orthorhombic Cs2RbMgBr5 (space group No. 71); r2SCAN+rVV10; ΔE_hull 51 meV per atom; cohesive energy 3.20 eV per atom; D_calc 3.79 g/cm³
orthorhombic CuAl (space group No. 51); r2SCAN; largest phonon frequency in the Brillouin zone 391 1/cm; average phonon frequency 209 1/cm; Debye temperature Θ_D based on the mean phonon frequency ⟨ω⟩ 400 K; maximum phonon gap width Δω_max 30 1/cm; zero-point energy (ZPE) 38.8 meV per atom; constant-volume specific heat capacity at 298 K 0.501 J g⁻¹ K⁻¹
Ti2Pt2GeSi (space group R3m); AM05; CBM effective mass 0.54 mₑ
tetragonal Li5Pt2H9 (space group No. 140), positive charge carriers (holes); r2SCAN + SOC (remark: The undoped crystal's own electrons and holes change the coefficient by 10 μV/K or more up to 10¹⁹ per cm³ at 300 K, up to 10²⁰ at 600 K and up to 10²⁰ at 900 K, and the second set's often at heavier doping and lower temperature too. Those values, of which some even have their sign reversed, hang on the gap, and on giving electrons and holes the same relaxation time. r2SCAN usually makes a gap too narrow. HSE06 gives these bands a gap of 0.78 eV); S at carrier concentration 1e+18 cm⁻³ and T = 900 K -104 μV/K; S at carrier concentration 1e+19 cm⁻³ and T = 900 K -82 μV/K; S at carrier concentration 1e+20 cm⁻³ and T = 900 K 127 μV/K; S at carrier concentration 1e+21 cm⁻³ and T = 900 K 102 μV/K